{"formula": "Eu2H2IBr", "sg": "#99", "xc": "r²SCAN+rVV10", "electron mass (in the ab plane) [m_e]": 0.46, "electron mass (along c) [m_e]": 1.8}